| formula | symmetry | theory | result |
|---|---|---|---|
| MgCdNF | No. 156 | MACE-MPA-0 (machine-learned potential) | unit cell volume 64.65 Å³; number of formula units Z 1 |
| AgCu₁₅P₁₆N₃₂ | No. 82 | r²SCANh | unit cell volume (Z = 2) 1233 Å³ |
| intermetallic MgIn₂ | No. 155 | vdW-DF-cx | unit cell volume (hexagonal axes) 435.8 Å³; number of atoms in the cell 18; volume per atom 24.21 Å³ |
| ordered Mg₀.₂₅Zn₀.₂₅Cd₀.₅Te | No. 6 | r²SCAN+D4 | unit cell volume (8 atoms) 261.8 Å³ |
| copper hafnium phosphide (CuHfP₂) | No. 129 | MACE-MPA-0 (machine-learned potential) | unit cell volume (Z = 2) 120.7 Å³ |
| LiTi4O5 | I4/m | r²SCAN | unit cell volume (20 atoms) 183.0 Å³ |
| intermetallic AuIn₄ | No. 68 | r²SCAN | unit cell volume (Z = 4) 498.7 Å³ |
| intermetallic BaCaSn₂ | No. 63 | r²SCAN | unit cell volume 548.3 Å³; number of formula units Z 4 |
| intermetallic MgZr₂Ti | No. 123 | r²SCAN | unit cell volume (Z = 1) 86.55 Å³ |
| AgIn3P2Te2 | P-4m2 | r²SCAN+rVV10 | unit cell volume 233.6 Å³; number of atoms in the cell 8; volume per atom 29.20 Å³ |
| Zn4InPbSi2As8 | Amm2 | SevenNet-l3i5 (machine-learned potential) | unit cell volume 786.0 Å³; number of atoms in the cell 32; volume per atom 24.56 Å³ |
| MgCdSSe | Pm | HSE | unit cell volume 206.1 Å³; number of atoms in the cell 8; volume per atom 25.76 Å³ |